First-principles data

monoclinic AgBa5Ir (#15) was studied in r2SCAN, where its volume of the unit cell equals 1431 Å³, its number of atoms in the cell equals 28 and its volume per atom equals 51.11 Å³. H3OBr (R3m) was studied in LDA (remark: doubtful: it relaxed to a cell whose proportions differ from the given one's by over 8%), where its cell volume V (hexagonal axes) equals 177.1 Å³, its number of atoms in the cell equals 15 and its volume per atom equals 11.81 Å³.